AgCl₂F₂Rb₂ in I4/mmm was studied in DFT-HSE06, where its theoretical energy gap for one spin direction equals 5.36 eV. Within DFT-HSE06, Ag₂BiMnS₄ (silver bismuth manganese sulfide) in Pmn2₁ is found to have a theoretical energy gap for one spin direction of 2.54 eV.